DFT results

| Formula | Symmetry | Case | Functional | Result |
|---|---|---|---|---|
| Rb3LuP2 | Ibam | - | r2SCAN+rVV10 | average Bader charge of Rb 0.73 e; average Bader charge of Lu 1.69 e; average Bader charge of P -1.94 e |
| MgZr2Sn | I4/mmm | - | r²SCAN | main component Vzz of the EFG tensor at Mg -2.73 ×10²¹ V/m²; EFG asymmetry (Mg) 0.00; absolute value of eQV_zz/h at the magnesium nucleus 13.1 MHz; highest nuclear quadrupole resonance frequency of magnesium 3.94 MHz; main component Vzz of the EFG tensor at Zr 4.63 ×10²¹ V/m²; EFG asymmetry (Zr) 0.00 |
| Na4MgTi4Te9 | P3m1 | double counting: fixed, kelvin: 600 | PBEsol+DMFT at 600 K with a fixed double counting | smaller of the magnetic-ion shares of the valence and conduction band edge states in DMFT, taken as 0 when no gap exists or a wide band sets it 0.00 % |
| PtIrO4 | P2/m | - | r²SCAN | Fermi-level density of states g(EF) in the presence of SOC 0.17 per eV per atom; cohesive energy including spin-orbit coupling 4.61 eV per atom |